Computed values

Compound & Space group & Functional & Remark & Net moment [μB/formula unit] \\
\hline
Ca$_{2}$Ga$_{2}$Se$_{2}$S$_{3}$ & P$\bar{3}$m1, no. 164 & vdW-DF-cx & - & 0.00 \\
CsGdCdSe3 & Cmcm & r2SCAN & - & 0.00 \\
Ba$_{6}$Rh & Pnma, no. 62 & r2SCAN & - & 0.00 \\
LiYMnO4 & Pnma & PBE+U & another spin order may be lower & 3.00 \\
BaIrSi & P2$_{1}$3, no. 198 & PBE & - & 0.00 \\
BaSrZnTeO$_{6}$ & F$\bar{4}$3m, no. 216 & r2SCAN+rVV10 & - & 0.00 \\
BaPt$_{2}$Al$_{5}$ & Immm, no. 71 & r2SCAN & - & 0.00 \\
SrMnCl$_{4}$ & P2/c, no. 13 & r2SCAN+U & - & 0.00 \\
Ti8C3N & P63mc & r2SCAN & - & 0.00 \\
ZrTaV$_{2}$Se$_{6}$ & R3, no. 146 & r2SCAN+rVV10 & - & 0.00 \\
Li$_{2}$Mg$_{5}$Ga$_{4}$Te$_{12}$ & P1, no. 1 & r2SCAN & - & 0.00 \\
Ru2Co3Ni3 & P-4m2 & PW91 & another spin order may be lower & 5.76 \\
MoPdSi & F$\bar{4}$3m, no. 216 & PBEsol & another spin order may be lower & 1.63 \\
ZnN2O2F4 & C2/m & HSE06+D3 & - & 0.00 \\
Cs$_{3}$VS$_{4}$ & Cmc2$_{1}$, no. 36 & PBE & - & 0.00 \\
Sc$_{2}$CrNi$_{9}$ & P4/mmm, no. 123 & mBEEF & doubtful: the run may have ended in a false, metastable or unconverged electronic or spin state; another spin order may be lower & 2.13 \\
wurtzite HgTe & - & r2SCAN+rVV10 & - & 0.00 \\
Li$_{2}$Ag$_{4}$Te$_{3}$ & P$\bar{3}$m1, no. 164 & r2SCAN+rVV10 & - & 0.00 \\
K$_{6}$IrCrF$_{12}$ & R$\bar{3}$m, no. 166 & rSCAN & another spin order may be lower & 3.0 \\
CdV$_{2}$As$_{2}$O$_{10}$ & Fdd2, no. 43 & r2SCAN & another spin order may be lower & 2.00 \\
Ni$_{2}$Pd$_{3}$Cu & P4/mmm, no. 123 & r2SCAN & - & 2.60 \\
Ba$_{2}$NiCo$_{2}$O$_{6}$ & R$\bar{3}$m, no. 166 & PBE+U & - & 0.00 \\
NiAs-type CrSb & P6$_{3}$/mmc, no. 194 & r2SCAN & other calculations of this phase find no net moment & 3.10 \\
2H-VS$_{2}$ & - & r2SCAN & other calculations of this phase find no net moment & 0.94 \\
RuCo$_{4}$Cu$_{4}$ & I4/mmm, no. 139 & r2SCAN+rVV10 & another spin order may be lower & 9.24 \\
EuPdAu$_{4}$ & R3m, no. 160 & r2SCAN & - & 6.88 \\
Sc$_{2}$TaCo$_{3}$ & P4/mmm, no. 123 & r2SCAN & another spin order may be lower & 2.14 \\
LiAg$_{3}$O$_{4}$ & P$\bar{4}$3n, no. 218 & r2SCAN & - & 0.00 \\
ScZnPO & R$\bar{3}$m, no. 166 & r2SCAN & - & 0.00 \\
damiaoite (PtIn$_{2}$) & - & r2SCAN & - & 0.00 \\
CsRb$_{2}$Cr$_{3}$Se$_{6}$ & Cm, no. 8 & r2SCAN+rVV10 & another spin order may be lower & 9.0 \\
In$_{3}$GaS$_{4}$ & Pm, no. 6 & r2SCAN+rVV10 & - & 0.00 \\